DFT results

Formula, Symmetry, Theory, Result
triclinic calcium gold fluoride (CaAuF₇), P1̄, r2SCAN meta-GGA, unit-cell volume 240.5 Å³; number of atoms in the cell 18
cubic Laves phase ZrMn₂, -, MACE-MPA-0 (machine-learned potential), unit-cell volume 352.6 Å³; number of atoms in the cell 24; volume per atom 14.69 Å³
orthorhombic ordered InSb₀.₂₅As₀.₇₅, Pmm2, GFN1-xTB (tight binding), unit-cell volume (8 atoms) 237.0 Å³
tetragonal AuInGeO₄, I4̄, DFT (PBEsol), unit-cell volume 211.7 Å³; number of formula units Z 2
orthorhombic ThMnSiTe, Pmmn, r2SCAN+rVV10, unit-cell volume 204.5 Å³; number of formula units Z 2; volume per atom 25.56 Å³
tetragonal Mn-Fe compound MnFe₄, I4/m, r2SCAN meta-GGA, unit-cell volume (Z = 2) 123.7 Å³
cubic Y-Pb compound YPb₃, Pm3̄m, PET-OMat-S (machine-learned potential), unit-cell volume 117.6 Å³; number of atoms in the cell 4; volume per atom 29.39 Å³
NaW7, P-4m2, DFT (PBE), unit-cell volume (8 atoms) 132.0 Å³
triclinic sodium nickel tin oxide (Na₉Ni₅Sn₅O₁₉), P1, r2SCAN+U, unit-cell volume (Z = 2) 858.8 Å³
half-Heusler ThPtSn, -, r2SCAN+rVV10, unit-cell volume (12 atoms) 310.6 Å³
orthorhombic holmium niobium germanide (Ho₂Nb₃Ge₄), Pnma, r2SCAN meta-GGA, unit-cell volume (Z = 4) 672.5 Å³
orthorhombic molybdenum phosphide (MoP₂), Cmc2₁, HSE06 hybrid DFT, unit-cell volume (12 atoms) 172.7 Å³; volume per atom 14.39 Å³
hexagonal zirconium gallium phosphide (Zr₆Ga₂P), P6̄2m, PET-OMat-S (machine-learned potential), unit-cell volume (Z = 1) 180.2 Å³
orthorhombic Pb₄CGe₃, Amm2, PET-OMat-S (machine-learned potential), unit-cell volume (Z = 2) 475.6 Å³; volume per atom 29.73 Å³
orthorhombic niobium germanide (NbGe₂), Pnma, r2SCAN meta-GGA, unit-cell volume (12 atoms) 204.5 Å³
tetragonal Nd-Zn-Ga compound NdZn₂Ga₂, I4/mmm, r2SCAN meta-GGA, unit-cell volume (Z = 2) 187.3 Å³
orthorhombic Ta-Cu-Al compound TaCu₃Al, Cmcm, SG4, unit-cell volume 265.7 Å³; number of atoms in the cell 20; volume per atom 13.29 Å³
monoclinic cobalt gold telluride (CoAu₂Te₅), C2/m, r2SCAN+rVV10, unit-cell volume (Z = 8) 1680 Å³
trigonal Hf-Rh-Ir compound Hf₃Rh₂Ir, P3̄m1, r2SCAN meta-GGA, unit-cell volume (6 atoms) 103.8 Å³
cubic calcium gold arsenide (Ca₂AuAs), Fm3̄m, vdW-DF3-opt2, unit-cell volume 370.7 Å³; number of formula units Z 4; volume per atom 23.17 Å³
orthorhombic K-Ni-In compound KNiIn₄, Pmma, DFT (PBE), unit-cell volume (Z = 2) 307.7 Å³; volume per atom 25.64 Å³
triclinic Ge₃Se₅O, P1, HSE06 hybrid DFT, unit-cell volume 231.3 Å³; number of atoms in the cell 9
rhombohedral LuAl₂BO₆, R32, DFT (PBEsol), unit-cell volume (hexagonal axes) 280.3 Å³; number of atoms in the cell 30
V6SnGe, Pm-3, SevenNet-0 (machine-learned potential), unit-cell volume 115.4 Å³; number of formula units Z 1